Calculated properties

crystal & symmetry & case & method & theoretical direct band gap [eV] \\
\hline
triclinic Fe2Si8As3P5 & P1 & P1 atomic arrangement with 53% mixed pairs & GGA-PBEsol & 1.075 \\